First-principles data

- SrLaFeSnO₆ (Pc, monoclinic): DFT-PBEsol (remark: not the ground state) total magnetic moment 5.0 μB/formula unit